| compound | symmetry | functional | remark | result |
|---|---|---|---|---|
| monoclinic CuFeRu2O6 | C2/m | r2SCAN+U | - | volume of the unit cell (80 atoms) 880.0 Å³ |
| tetragonal Mn3GeN4 | I-42m | r2SCAN | - | unit cell volume (16 atoms) 183.0 Å³ |
| trigonal Ti3Pt2NiGe3 | P3m1 | r2SCAN | - | unit cell volume (9 atoms) 150.0 Å³ |
| cubic V6GaIr | Pm-3 | MACE-MPA-0 (machine-learned potential) | - | cell volume V (Z = 1) 108.6 Å³ |
| Ga2Te3 | Cc | PET-MAD-S 1.6 (machine-learned potential) | - | unit cell volume (20 atoms) 637.3 Å³ |
| delta-Gd6UO12 | - | PBEsol | - | unit cell volume (hexagonal axes) 818.8 Å³; number of formula units Z 3 |
| orthorhombic In2PAs | Pmc2_1 | GFN1-xTB (tight binding) | - | cell volume V 218.0 Å³; number of formula units Z 2; volume per atom 27.25 Å³ |
| cubic Ba3ThB24 | Im-3m | r2SCAN | - | volume of the unit cell (Z = 2) 599.2 Å³; volume per atom 10.70 Å³ |
| cubic Ti2PdAu | Fm-3m | WC | - | cell volume 258.2 Å³; number of atoms in the cell 16; volume per atom 16.14 Å³ |
| trigonal Li13Sn5 | P-3m1 | r2SCAN | - | conventional cell volume 323.8 Å³; number of formula units Z 1; volume per atom 17.99 Å³ |
| InGaAs2 | P3m1 | PET-OMat-S (machine-learned potential) | - | unit cell volume (4 atoms) 107.1 Å³; volume per atom 26.77 Å³ |
| tetragonal strontium stannate | - | rigid-ion Morse (force field) | - | unit cell volume 267.6 Å³; number of atoms in the cell 20 |
| ZrPdSi | Pnma | r2SCAN | - | unit cell volume (12 atoms) 197.1 Å³; volume per atom 16.43 Å³ |
| orthorhombic RbSrBi | Pnma | r2SCAN | - | unit cell volume (Z = 4) 530.8 Å³ |
| tetragonal Hf2WCrN2 | P4mm | PET-OMat-S (machine-learned potential) | - | cell volume V 75.79 Å³; number of formula units Z 1 |
| tetragonal TiAu2 | I4/mmm | PBEsol | - | cell volume (6 atoms) 98.70 Å³ |
| trigonal Bi2Sb2Si2Se3 | P-3m1 | r2SCAN+D4 | - | conventional cell volume 259.6 Å³; number of formula units Z 1 |
| rhombohedral Rb3W2Br9 | R3m | r2SCAN | - | unit cell volume (hexagonal axes, Z = 3) 1351 Å³ |
| RbHg2F6 | Fm-3m | r2SCAN | - | cell volume V (Z = 4) 681.1 Å³ |
| monoclinic ordered In2S0.5Te2.5 | C2/m | HSE06 | doubtful: this method may have relaxed the cell to another structure than the given one | conventional cell volume (20 atoms) 631.4 Å³ |
| monoclinic Rb2Sn2O3 | C2/m | PBE | - | unit cell volume (Z = 4) 689.4 Å³ |
| tetragonal GST124 (GeSb2Te4) | I-4m2 | PBE | - | unit cell volume (Z = 2) 453.5 Å³ |
| monoclinic Pb2UP2O10 | C2/m | HISS | doubtful: it relaxed to a cell whose proportions differ from the given one's by over 8% | cell volume (Z = 2) 512.8 Å³; volume per atom 17.09 Å³ |
| triclinic KTiHF6 | P1 | r2SCAN | - | volume of the unit cell 129.9 Å³; number of formula units Z 1; volume per atom 14.43 Å³ |